We ran r2SCAN on the barium gallium molybdenum sulfide BaGa$_{2}$MoS$_{6}$ (P6$_{3}$/mcm, no. 193) and found that its cell volume V is 497.0 Å³, its number of formula units Z is 2 and its volume per atom is 24.85 Å³.
When the lanthanum titanium nitride LaTiN$_{2}$ (R$\bar{3}$m, no. 166) is calculated with r2SCAN, the cell volume V (hexagonal axes) is 155.6 Å³ and the number of formula units Z is 3.